Calculated properties

- Br$_{3}$GaMg in R-3, rhombohedral: vdW-DF3-opt2 unit-cell volume (hexagonal axes, Z = 6) 882.0 Å³
- AgLi$_{4}$ in I4/m, tetragonal: MS-PBEl conventional cell volume (10 atoms) 173.9 Å³
- CuO$_{8}$S$_{2}$Y in Amm2, orthorhombic: MACE-MPA-0 (machine-learned potential) (remark: doubtful: it relaxed to a cell whose proportions differ from the given one's by over 8%) unit cell volume 361.0 Å³, number of atoms in the cell 24
- Mo$_{3}$Ni$_{2}$O$_{8}$ in P6$_{3}$mc, hexagonal: r²SCAN unit cell volume 281.6 Å³, number of formula units Z 2
- Ga$_{3}$N$_{4}$Sc in Pmn2$_{1}$, orthorhombic: r²SCAN volume of the conventional unit cell (16 atoms) 194.1 Å³, volume per atom 12.13 Å³
- rhodochrosite (MnCO3) in R-3c: GGA-PBE unit cell volume (hexagonal axes, 30 atoms) 316.8 Å³
- tungstenite (S$_{2}$W) in P6$_{3}$/mmc, hexagonal: r2SCAN+rVV10 cell volume (6 atoms) 108.4 Å³
- CrCuS$_{2}$ in R3m, rhombohedral: r²SCAN unit cell volume (hexagonal axes) 196.1 Å³, number of formula units Z 3
- LiNaRbSb in R3m, rhombohedral: GGA-PBEsol cell volume (hexagonal axes) 415.5 Å³, number of atoms in the cell 12, volume per atom 34.63 Å³
- BCo$_{2}$ in I4/mcm, tetragonal: MS1 conventional cell volume (12 atoms) 102.9 Å³, volume per atom 8.579 Å³
- ScTi2Co4Sn in I4/mmm: r²SCAN unit cell volume 227.8 Å³, number of atoms in the cell 16
- LaPtGe2Si in I4mm: rev-vdW-DF2 unit cell volume (Z = 2) 201.6 Å³, volume per atom 20.16 Å³
- BaCuS$_{3}$Ti in Cmcm, orthorhombic: r²SCAN unit cell volume (Z = 4) 492.5 Å³
- Cl$_{4}$CrRb$_{2}$ in P2$_{1}$/c, monoclinic: r2SCAN+U+rVV10 unit cell volume 415.0 Å³, number of formula units Z 2
- HgMgSe$_{2}$ in P-4m2, tetragonal: PET-OMat-S+D3(BJ) (machine-learned potential) unit cell volume 110.4 Å³, number of formula units Z 1
- C$_{2}$N$_{7}$Na$_{5}$ in P-1, triclinic: r2SCAN+rVV10 unit cell volume (Z = 1) 208.9 Å³